Simulation summary

crystal; symmetry; theory; remark; result
Ag5Zn2Al4; #12; DFT (r2SCAN); -; "elastic stiffness constant C44 23.8 GPa; elastic stiffness constant C55 48.9 GPa; elastic stiffness constant C66 31.9 GPa; elastic stiffness constant C15 -3.7 GPa; elastic stiffness constant C25 0.1 GPa; elastic stiffness constant C35 -2.9 GPa"
Ti8CN2; C2/m; DFT (r2SCAN); -; "elastic stiffness constant C44 98.2 GPa; elastic stiffness constant C55 108 GPa; elastic stiffness constant C66 71.0 GPa; elastic stiffness constant C15 -13.9 GPa; elastic stiffness constant C25 8.9 GPa; elastic stiffness constant C35 -2.8 GPa"
Na2MnGeO4; #7; r2SCAN+U; -; elastic stiffness constant C46 0.0 GPa
Y4Rh3Zn; Pmmm; DFT (r2SCAN); -; "elastic stiffness constant C11 157 GPa; elastic stiffness constant C12 74.7 GPa; elastic stiffness constant C13 78.4 GPa; elastic stiffness constant C22 147 GPa; elastic stiffness constant C23 71.8 GPa; elastic stiffness constant C33 155 GPa"
Ca2ZnF8; #2; DFT (r2SCAN); -; "elastic stiffness constant C11 130 GPa; elastic stiffness constant C12 52.2 GPa; elastic stiffness constant C13 41.7 GPa; elastic stiffness constant C22 98.7 GPa; elastic stiffness constant C23 56.3 GPa; elastic stiffness constant C33 92.0 GPa"
LaAu7Zn5; #44; DFT (r2SCAN); elastically unstable; "elastic stiffness constant C44 21.8 GPa; elastic stiffness constant C55 3.3 GPa; elastic stiffness constant C66 -2.0 GPa"
Y2CuSe; #63; DFT (r2SCAN); -; "elastic stiffness constant C11 125 GPa; elastic stiffness constant C12 31.9 GPa; elastic stiffness constant C13 78.3 GPa; elastic stiffness constant C22 140 GPa; elastic stiffness constant C23 47.7 GPa; elastic stiffness constant C33 118 GPa"
Zn6GaAl12; #148; DFT (r2SCAN); -; "elastic stiffness constant C11 127 GPa; elastic stiffness constant C12 68.8 GPa; elastic stiffness constant C13 66.4 GPa; elastic stiffness constant C33 139 GPa; elastic stiffness constant C44 34.7 GPa; elastic stiffness constant C14 1.1 GPa"
Ni2VS4; Imma; DFT (r2SCAN); -; "elastic stiffness constant C11 154 GPa; elastic stiffness constant C12 45.5 GPa; elastic stiffness constant C13 43.8 GPa; elastic stiffness constant C22 162 GPa; elastic stiffness constant C23 70.8 GPa; elastic stiffness constant C33 145 GPa"
HfMnFe4; #216; DFT (r2SCAN); -; "elastic stiffness constant C11 226 GPa; elastic stiffness constant C12 90.5 GPa; elastic stiffness constant C44 86.1 GPa"
Sr6IrZn; #12; r2SCAN+rVV10; -; elastic stiffness constant C46 0.2 GPa
Sr3LaP3; P213; r2SCAN+rVV10 and r2SCAN; -; "elastic stiffness constant C11 102 GPa; elastic stiffness constant C12 21.0 GPa; elastic stiffness constant C44 23.9 GPa"
Sr2ZnSnS5; #36; DFT (r2SCAN); -; "elastic stiffness constant C11 113 GPa; elastic stiffness constant C12 28.9 GPa; elastic stiffness constant C13 26.7 GPa; elastic stiffness constant C22 75.9 GPa; elastic stiffness constant C23 42.9 GPa; elastic stiffness constant C33 51.5 GPa"
olivine MgMnGeO4; -; r2SCAN+U; -; "elastic stiffness constant C11 167 GPa; elastic stiffness constant C12 80.2 GPa; elastic stiffness constant C13 73.0 GPa; elastic stiffness constant C22 205 GPa; elastic stiffness constant C23 78.7 GPa; elastic stiffness constant C33 278 GPa"
CuAl; #63; DFT (r2SCAN); -; "elastic stiffness constant C44 84.0 GPa; elastic stiffness constant C55 43.2 GPa; elastic stiffness constant C66 8.3 GPa"
Ni3PtSe8; #166; r2SCAN+rVV10; -; "elastic stiffness constant C11 145 GPa; elastic stiffness constant C12 57.1 GPa; elastic stiffness constant C13 16.1 GPa; elastic stiffness constant C33 44.2 GPa; elastic stiffness constant C44 2.8 GPa; elastic stiffness constant C14 -2.1 GPa"